DFT-PBEsol predicts that cubic CdO2 (space group Pa-3) has a cell volume of 150.1 Å³ and a number of formula units Z of 4.

MACE-MPA-0+D3(BJ) (machine-learned potential) predicts that Mg5OSe4 (space group I-4m2) has a volume of the unit cell of 435.1 Å³, a number of atoms in the cell of 20 and a volume per atom of 21.76 Å³.

PET-OMat-S+D3(BJ) (machine-learned potential) gives ScSi2NbO8 (space group I-4, #82) a cell volume V (Z = 2) of 229.0 Å³.

r2SCAN+rVV10 gives GaInAg2Te4 (space group I-4, #82) a unit-cell volume of 508.3 Å³ and a number of formula units Z of 2.

DFT-r2SCAN gives SiPCl (space group P63, #173) a volume of the unit cell of 499.3 Å³ and a number of atoms in the cell of 18.

DFT-r2SCAN gives Sc3Si5 (space group P-62m) a unit-cell volume of 133.6 Å³ and a number of atoms in the cell of 8.

PBE+D3(BJ) predicts that Hg5S2Se2Te (space group I-4m2, #119) has a cell volume of 587.5 Å³ and a number of formula units Z of 2.

DFT-r2SCAN predicts that LuLaO3 (space group P3m1, #156) has a volume of the unit cell (Z = 1) of 73.02 Å³.

DFT-r2SCAN gives Zr6MgO12 (space group R-3, #148) a cell volume (hexagonal axes, 57 atoms) of 669.2 Å³.

DFT-r2SCAN predicts that BiAgLi2 (space group F-43m, #216) has a unit cell volume (16 atoms) of 313.3 Å³.

r2SCAN+rVV10 predicts that HfY3Rb4S8 (space group R-3m, #166) has a unit-cell volume (hexagonal axes, Z = 3) of 1241 Å³.

DFT-r2SCAN gives AlCdSrNaS4 (space group Pc, #7) a conventional cell volume of 383.0 Å³, a number of formula units Z of 2 and a volume per atom of 23.94 Å³.

r2SCAN+rVV10 predicts that MnSc2HfSe6 (space group P-1) has a unit cell volume of 470.0 Å³, a number of formula units Z of 2 and a volume per atom of 23.50 Å³.

SCAN gives SbAlNAs (space group P3m1) a cell volume V of 81.30 Å³ and a number of atoms in the cell of 4.

DFT-HSE06 gives Sr5Se4Te (space group I4/m, #87) a unit cell volume of 643.5 Å³ and a number of formula units Z of 2.

DFT-HSE06 gives titanite-type CaSi2O5 a unit cell volume (Z = 4) of 322.2 Å³.

MS-PBEl predicts that Hg2Mg2S3Te (space group Cmmm, #65) has a unit cell volume of 349.9 Å³ and a number of formula units Z of 2.

DFT-r2SCAN predicts that GaZnScCa (space group F-43m, #216) has a cell volume of 336.7 Å³, a number of formula units Z of 4 and a volume per atom of 21.04 Å³.

r2SCAN+rVV10 gives SnHgCu2Te2S2 (space group C2, #5) a volume of the conventional unit cell (Z = 2) of 401.4 Å³ and a volume per atom of 25.09 Å³.

MACE-MPA-0+D3(BJ) (machine-learned potential) gives BiSb3Se2Te3S (space group Cm, #8) a cell volume V (Z = 2) of 588.6 Å³.

rev-vdW-DF2 predicts that LiCdI3 (space group C2/m) has a unit cell volume (Z = 4) of 734.7 Å³.

DFT-r2SCAN gives Hf6Ga2C (space group P4/mmm) a unit cell volume (Z = 1) of 166.5 Å³ and a volume per atom of 18.50 Å³.

DFT-r2SCAN predicts that KNaSnPbBr6 (space group R3) has a volume of the conventional unit cell (hexagonal axes, Z = 3) of 1073 Å³ and a volume per atom of 35.76 Å³.

WC predicts that CuGeP2 (space group I-42d) has a volume of the unit cell (16 atoms) of 296.6 Å³.